DFT results

With r2SCAN, we obtain for MgRhF6 (P312, trigonal) a mean spins with what they induce (Rh) of 1 μB.